DFT results

Task: estimate the r2SCAN result for Co2AuCuN (space group P4/mmm) (remark: another spin order may be lower).
Answer: magnetic moment 3.05 μB/formula unit

Task: estimate the r²SCAN+rVV10 result for Heusler MnRu<sub>2</sub>Ge (remark: in its own antiferromagnetic order).
Answer: magnetic moment 0.00 μB/formula unit

Q: What does r2SCAN give for PdNiMn<sub>2</sub>As<sub>2</sub> (space group P4/nmm)?
A: The magnetic moment is 8.11 μB/formula unit.

Task: estimate the r2SCAN result for V<sub>5</sub>B<sub>12</sub> (space group R-3m).
Answer: magnetic moment 0.00 μB/formula unit

Task: estimate the r²SCAN+rVV10 result for In2O (space group P-3m1).
Answer: magnetic moment 0.00 μB/formula unit

Task: estimate the r2SCAN result for CuBSeS (space group Cc).
Answer: magnetic moment 0.00 μB/formula unit

Task: estimate the PBEsol result for Mn2CoSn (space group F-43m) (remark: other calculations of this phase find no net moment).
Answer: magnetic moment 7.23 μB/formula unit

Q: What does rVV10 give for KEuPSe4 (space group P21/m)?
A: The magnetic moment is 6.88 μB/formula unit.

Q: What does r2SCAN give for GaMg (space group Pmma)?
A: The magnetic moment is 0.00 μB/formula unit.

Q: What does r2SCAN give for Ni<sub>5</sub>CuLi<sub>2</sub> (space group I4/mmm) (remark: another spin order may be lower)?
A: The magnetic moment is 2.60 μB/formula unit.

Task: estimate the r2SCAN result for Ni<sub>7</sub>CoB<sub>4</sub> (space group Cmm2) (remark: another spin order may be lower).
Answer: magnetic moment 1.62 μB/formula unit

Q: What does PBE+U give for V<sub>2</sub>LiNaO<sub>6</sub> (space group C2/c)?
A: The magnetic moment is 0.00 μB/formula unit.